r2SCAN gives AlPdReTi (F-43m) a total DOS at the Fermi energy of 0.13 per eV per atom.